Simulation summary

With r²SCAN, we obtain for tetragonal Ba3Ir4Sn16 (I4/mmm, No. 139) an enthalpy of formation of -0.38 eV atom⁻¹.
With r²SCAN, we obtain for tetragonal LaMg4Rh2 (P42/mnm, No. 136) a Mg quadrupolar coupling constant C_Q (absolute value) of 8.57 MHz, a frequency of the uppermost Mg NQR line of 2.32 MHz, an electric field gradient V_zz at Rh of -9.04 ×10²¹ V/m² and a η of the EFG at Rh of 0.19.
Calculations on Ba2TeCl2 (P-3m1) with r2SCAN+rVV10 yield an electron density-of-states effective mass of 1.4 m_e, an effective DOS N_c (T = 300 K) of 4.3e+19 cm^-3, an energy separation to the next conduction band of 1.26 eV, a valence-band hole effective mass of 2.2 m_e, a valence-band density-of-states effective mass of 5.9 m_e and an effective density of states at the valence band edge at room temperature of 3.6e+20 cm^-3.
With r2SCAN+rVV10, we obtain for monoclinic BiFeO (P2/c, No. 13) a mean atomic volume of 18.4 A^3/atom.
Calculations on CdI2-type zirconium ditelluride (under uniaxial strain of +1.6% in the [1-100] direction, other dimensions fixed) with HSE06+D3(BJ) yield an average DOS within approximately ±0.2 eV of the Fermi level of 0.111 states/eV per atom.
Calculations on Ir5CuGa6 (P2/m) with r²SCAN yield an interband contribution to ε_2 at 0.5 eV of 55, an interband contribution to ε_2 at 0.75 eV of 37, an interband contribution to ε_2 at 1 eV of 23, an interband contribution to ε_2 at 1.25 eV of 30, an interband contribution to ε_2 at 1.5 eV of 26 and an interband contribution to ε_2 at 2 eV of 17.
With r2SCAN+U+rVV10, we obtain for triclinic InTiSn2Cl8 (P-1, No. 2) a shortest Ti–Cl bond length of 2.36 Å, a shortest Sn–Cl bond length of 2.54 Å and a shortest In–Cl bond length of 3.03 Å.
With PET-MAD-S 1.6 (machine-learned potential), we obtain for K5ClI4 (Immm) a G_H of 7.49 GPa, a Hill Young's modulus E_H of 18.78 GPa, a VRH Poisson's ratio of 0.254, a longitudinal sound velocity v_l (polycrystalline) of 2.773 km s⁻¹, a polycrystalline shear wave velocity of 1.591 km s⁻¹ and a Debye temperature from elastic constants of 152.0 K.